DFT results

Calculations on the Nb-Zn-Pt compound Nb3ZnPt4 [I4/mmm] with r2SCAN+SOC yield a calculated Eg of 0.00 eV.
Calculations on ZrTa2PdZn2 [I4mm] with vdW-DF-C09 yield a calculated Eg of 0.00 eV.